| Compound | Symmetry | Functional | Remark | Result |
|---|---|---|---|---|
| Ga1 In1 Li2 O4 | P2/m | r2SCAN meta-GGA | - | volume of the unit cell 78.88 Å³; number of formula units Z 1 |
| Cr1 F5 O1 Zr1 | P1 | r2SCAN+U | - | volume of the unit cell 117.4 Å³; number of formula units Z 1 |
| delta-Sb2Te | - | r2SCAN meta-GGA | - | volume of the unit cell (9 atoms) 297.2 Å³; volume per atom 33.02 Å³ |
| MgCdHgZnTe4 | Pm | r2SCAN-L | - | volume of the unit cell 266.6 Å³; number of atoms in the cell 8; volume per atom 33.32 Å³ |
| Pd1 Si2 Ti1 | P21/m | DFT (PBEsol) | - | volume of the unit cell 117.9 Å³; number of formula units Z 2; volume per atom 14.74 Å³ |
| Ga1 Y1 | Cmcm | rev-vdW-DF2 | - | volume of the unit cell (8 atoms) 188.8 Å³ |
| K1 Se1 | P-62m | r2SCAN+rVV10 | - | volume of the unit cell 406.0 Å³; number of atoms in the cell 12 |
| O3 Rb2 Sn2 | I213 | r2SCAN+rVV10 | - | volume of the unit cell (28 atoms) 630.0 Å³ |
| CdCrF6 | R-3 | LDA+U | - | volume of the unit cell (hexagonal axes) 293.6 Å³; number of atoms in the cell 24 |
| LaZnSi | Cmcm | DFT (PBEsol) | - | volume of the unit cell (12 atoms) 260.6 Å³; volume per atom 21.71 Å³ |
| Cd3 Se3 Te1 Zn1 | Amm2 | DFT (PBEsol) | - | volume of the unit cell 449.8 Å³; number of formula units Z 2; volume per atom 28.11 Å³ |
| Ge3 K1 Si2 | C2/m | r2SCAN meta-GGA | - | volume of the unit cell (Z = 4) 523.9 Å³ |
| Hf1 Mo1 N3 Zr1 | P63mc | r2SCAN meta-GGA | - | volume of the unit cell (Z = 2) 134.0 Å³; volume per atom 11.17 Å³ |
| Fe1 Zn1 | P4/mmm | r2SCAN meta-GGA | - | volume of the unit cell 25.02 Å³; number of atoms in the cell 2; volume per atom 12.51 Å³ |
| Te5 Tl1 Zr4 | P3m1 | r2SCAN+rVV10 | - | volume of the unit cell (10 atoms) 261.5 Å³ |
| cubic pyrochlore Pb2Ta2O7 | - | DFT (PBEsol) | - | volume of the unit cell 1223 Å³; number of formula units Z 8; volume per atom 13.89 Å³ |
| Cr1 Mo1 O4 | Cmm2 | MACE-MPA-0 (machine-learned potential) | doubtful: it relaxed to a cell whose proportions differ from the given one's by over 8% | volume of the unit cell (12 atoms) 133.9 Å³ |
| F6 In1 Na1 Sr1 | P312 | r2SCAN meta-GGA | - | volume of the unit cell 143.1 Å³; number of atoms in the cell 9; volume per atom 15.90 Å³ |
| Br6 In2 Np1 Rb1 | R3 | r2SCAN+rVV10 | - | volume of the unit cell (hexagonal axes) 1133 Å³; number of atoms in the cell 30 |
| Mg1 Te2 | Pnnm | DFT (PBEsol) | - | volume of the unit cell 177.6 Å³; number of atoms in the cell 6 |
| Bi1 Ga1 O5 Sn1 | C2/c | r2SCAN meta-GGA | - | volume of the unit cell (Z = 4) 426.2 Å³ |
| Mg2 S1 Te1 | I-42d | HSE06 hybrid DFT | - | volume of the unit cell 441.2 Å³; number of formula units Z 4 |
| WC-type MoP | - | DFT (PBEsol) | - | volume of the unit cell 28.58 Å³; number of formula units Z 1 |
| V72CuGe23N24 | Fmm2 | r2SCAN meta-GGA | - | volume of the unit cell 5640 Å³; number of formula units Z 4; volume per atom 11.75 Å³ |
| Na1 O4 Sc1 Si1 | Pnma | r2SCAN meta-GGA | - | volume of the unit cell (28 atoms) 325.9 Å³ |
| Au1 Mg3 | P63/mmc | EAM (force field) | - | volume of the unit cell (Z = 2) 181.7 Å³ |
| Bi4 S7 Sb1 | Cm | r2SCAN+rVV10 | - | volume of the unit cell 609.6 Å³; number of atoms in the cell 24 |
| La2Pd2Se | R-3m | r2SCAN+rVV10 | - | volume of the unit cell (hexagonal axes, 15 atoms) 385.9 Å³ |
| Au1 Ni2 Sn1 | I4/mmm | r2SCAN meta-GGA | - | volume of the unit cell (16 atoms) 231.1 Å³ |
| HfSn2SSe5 | P3m1 | rev-vdW-DF2 | - | volume of the unit cell (9 atoms) 229.1 Å³ |
| Hf2MoSiC4 | P3m1 | optB88-vdW | - | volume of the unit cell 110.4 Å³; number of atoms in the cell 8; volume per atom 13.80 Å³ |
| Ag1 Ir1 Tb4 | F-43m | r2SCAN meta-GGA | - | volume of the unit cell 2456 Å³; number of atoms in the cell 96 |